DFT (r2SCAN) run on La2Rh2Ga (space group Cmce) finished: pressure coefficient of the highest-frequency mode = 3.5 cm-1/GPa, Grüneisen parameter of the highest-frequency mode = 1.20, lowest mode Grüneisen constant from 50 cm-1 upwards = -0.7, bulk modulus B = 81 GPa
r2SCAN+rVV10 run on SiAsSe (space group Pnna, No. 52) finished: pressure coefficient of the highest-frequency mode = 4.4 cm-1/GPa, Grüneisen parameter of the highest-frequency mode = 0.21, lowest mode Grüneisen constant from 50 cm-1 upwards = -0.1, bulk modulus B = 23 GPa
DFT (r2SCAN) run on Cu2O (space group Imma, No. 74) finished: pressure coefficient of the highest-frequency mode = -1.0 cm-1/GPa, Grüneisen parameter of the highest-frequency mode = -0.05, lowest mode Grüneisen constant from 50 cm-1 upwards = -2.8, bulk modulus B = 35 GPa; vs lab value: Cu2O (Cu2O type, Pn-3m): bulk modulus 111.96 GPa (adiabatic, Hill average from single-crystal elastic constants, ultrasonic pulse)